DFT results

Compound & Symmetry & System & Theory & Result \\
\hline
Ca2 Pt2 Si1 & C2/c & wavelength: 633, thickness: 10 & GGA-PBEsol & minimum plasma frequency over polarization directions 2.17 eV; second-highest principal plasma energy divided by the highest 0.40; reflectivity at 633 nm 53 %; plasmonic figure of merit −ε′/ε″ at 633 nm 0.00; lightness in CIE L*a*b* colour space 77; redness (a*) 0.00 \\
Ca2 N1 Na1 & R-3m & - & r2SCAN+rVV10 & minimum plasma frequency over polarization directions 1.05 eV; flat-surface absorptance averaged over the solar spectrum 47 %; plasmonic figure of merit −ε′/ε″ at 1550 nm 2.77; reflectivity at 1550 nm 78 %; luminous transmittance in daylight (10 nm film) 62 %; variation of reflectance R with polarisation at 1550 nm 50 points \\
Na1 Te1 & P6₃/mmc & - & r2SCAN+rVV10 & minimum plasma frequency over polarization directions 1.28 eV; flat-surface absorptance averaged over the solar spectrum 58 %; plasmonic figure of merit −ε′/ε″ at 633 nm 9.09; reflectivity at 633 nm 39 %; luminous transmittance in daylight (10 nm film) 95 %; variation of reflectance R with polarisation at 633 nm 87 points \\
C14 YRu₂ & - & wavelength: 250, thickness: 10 & GGA-PBE & minimum plasma frequency over polarization directions 3.58 eV; reflectivity at 250 nm 53 %; plasmonic figure of merit −ε′/ε″ at 250 nm 0.55; lightness in CIE L*a*b* colour space 84; redness (a*) 2; b* component in CIE L*a*b* color space 2 \\
Ca1 Te7 Y2 & Cmmm & - & r2SCAN+rVV10 & minimum plasma frequency over polarization directions 0.71 eV; flat-surface absorptance averaged over the solar spectrum 45 %; plasmonic figure of merit −ε′/ε″ at 555 nm 0.19; reflectivity at 555 nm 59 %; variation of reflectance R with polarisation at 555 nm 49 points \\
CrB-type HfAl & - & wavelength: 633, thickness: 10 & r2SCAN+rVV10 & minimum plasma frequency over polarization directions 3.56 eV; reflectivity at 633 nm 49 %; plasmonic figure of merit −ε′/ε″ at 633 nm 0.00; lightness in CIE L*a*b* colour space 75; redness (a*) 0.00; b* component in CIE L*a*b* color space 2 \\
Ba1 In3 Sn1 & I4mm & wavelength: 250, thickness: 10 & GGA-PBEsol & minimum plasma frequency over polarization directions 2.05 eV; second-highest principal plasma energy divided by the highest 1; reflectivity at 250 nm 67 %; plasmonic figure of merit −ε′/ε″ at 250 nm 1.46; lightness in CIE L*a*b* colour space 85; redness (a*) -1 \\
Cu8 Ge6 Li15 & R-3m & wavelength: 633, thickness: 10 & r²SCAN & minimum plasma frequency over polarization directions 3.66 eV; second-highest principal plasma energy divided by the highest 1; spectral width of the transparent region above the lowest plasmon frequency 0.00 eV; reflectivity at 633 nm 68 %; plasmonic figure of merit −ε′/ε″ at 633 nm 1.28; lightness in CIE L*a*b* colour space 78 \\
Al4 Au1 Pd1 & P4/mmm & wavelength: 633, thickness: 10 & GGA-PBE & minimum plasma frequency over polarization directions 7.75 eV; spectral width of the transparent region above the lowest plasmon frequency 0.00 eV; reflectivity at 633 nm 76 %; plasmonic figure of merit −ε′/ε″ at 633 nm 2.15; lightness in CIE L*a*b* colour space 71; redness (a*) 35 \\
Ca1 Ir1 N1 & P4/mmm & - & r2SCAN+rVV10 & minimum plasma frequency over polarization directions 2.27 eV; flat-surface absorptance averaged over the solar spectrum 39 %; plasmonic figure of merit −ε′/ε″ at 633 nm 0.92; reflectivity at 633 nm 59 % \\
Ac1 Bi1 Te1 & P4/nmm & - & r²SCAN & minimum plasma frequency over polarization directions 0.63 eV; flat-surface absorptance averaged over the solar spectrum 50 %; plasmonic figure of merit −ε′/ε″ at 633 nm 0.00; reflectivity at 633 nm 34 %; luminous transmittance in daylight (10 nm film) 71 % \\
CaBiI & P21/m & wavelength: 633, thickness: 10 & r²SCAN & minimum plasma frequency over polarization directions 0.32 eV; second-highest principal plasma energy divided by the highest 0.52; reflectivity at 633 nm 61 %; plasmonic figure of merit −ε′/ε″ at 633 nm 0.47; lightness in CIE L*a*b* colour space 74; redness (a*) 9 \\
CaScO2 & R-3m & wavelength: 633, thickness: 10 & r²SCAN & minimum plasma frequency over polarization directions 4.55 eV; spectral width of the transparent region above the lowest plasmon frequency 3.07 eV; reflectivity at 633 nm 81 %; plasmonic figure of merit −ε′/ε″ at 633 nm 3.13; lightness in CIE L*a*b* colour space 89; redness (a*) -7 \\
Mo3 Sc2 Sn4 & Immm & wavelength: 250, thickness: 10 & r²SCAN & minimum plasma frequency over polarization directions 0.84 eV; second-highest principal plasma energy divided by the highest 0.93 \\
LiReO3 & R3c & - & r²SCAN & minimum plasma frequency over polarization directions 1.67 eV; flat-surface absorptance averaged over the solar spectrum 49 %; luminous transmittance in daylight (200 nm film) 2 %; reflectivity at 633 nm 52 %; plasmonic figure of merit −ε′/ε″ at 633 nm 0.85; variation of reflectance R with polarisation at 633 nm 23 points \\
N2 Ta1 Zr1 & P6₃/mmc & - & r²SCAN & minimum plasma frequency over polarization directions 4.32 eV; flat-surface absorptance averaged over the solar spectrum 38 %; plasmonic figure of merit −ε′/ε″ at 633 nm 0.35; reflectivity at 633 nm 66 %; VLT of a 10 nm film 22 % \\
Pd2 Te2 Tl1 & I4/mmm & wavelength: 633, thickness: 10 & GGA-PBE & minimum plasma frequency over polarization directions 4.08 eV; spectral width of the transparent region above the lowest plasmon frequency 0.00 eV; reflectivity at 633 nm 30 %; plasmonic figure of merit −ε′/ε″ at 633 nm 0.00; lightness in CIE L*a*b* colour space 66; redness (a*) 0.00 \\
Au2 Sr3 & R-3 & wavelength: 633, thickness: 10 & GGA-PBEsol & minimum plasma frequency over polarization directions 2.03 eV; second-highest principal plasma energy divided by the highest 0.77; reflectivity at 633 nm 68 %; plasmonic figure of merit −ε′/ε″ at 633 nm 1.03; lightness in CIE L*a*b* colour space 85; redness (a*) -2 \\
K1 S4 Ta2 & Pmm2 & - & r2SCAN+rVV10 & minimum plasma frequency over polarization directions 0.33 eV; flat-surface absorptance averaged over the solar spectrum 73 %; plasmonic figure of merit −ε′/ε″ at 633 nm 0.00; reflectivity at 633 nm 25 % \\
Ca1 Se2 Th1 & R-3m & - & r²SCAN & minimum plasma frequency over polarization directions 2.24 eV; flat-surface absorptance averaged over the solar spectrum 56 %; plasmonic figure of merit −ε′/ε″ at 633 nm 0.06; reflectivity at 633 nm 28 %; VLT of a 10 nm film 69 % \\
Au1 Ga2 Mg6 & P-62m & wavelength: 300, thickness: 10 & GGA-PBEsol & minimum plasma frequency over polarization directions 4.81 eV; second-highest principal plasma energy divided by the highest 0.78; reflectivity at 300 nm 80 %; plasmonic figure of merit −ε′/ε″ at 300 nm 2.69; lightness in CIE L*a*b* colour space 91; redness (a*) 2 \\
BaGe3 & Pm-3m & wavelength: 800, thickness: 10 & GGA-PBEsol & minimum plasma frequency over polarization directions 4.76 eV; reflectivity at 800 nm 79 %; plasmonic figure of merit −ε′/ε″ at 800 nm 0.78; lightness in CIE L*a*b* colour space 91; redness (a*) 0.00; b* component in CIE L*a*b* color space 0.00 \\
Au1 Ga1 Zn1 & F-43m & - & r²SCAN & minimum plasma frequency over polarization directions 8.74 eV; flat-surface absorptance averaged over the solar spectrum 19 %; plasmonic figure of merit −ε′/ε″ at 633 nm 2.32; reflectivity at 633 nm 84 %; luminous transmittance in daylight (10 nm film) 38 % \\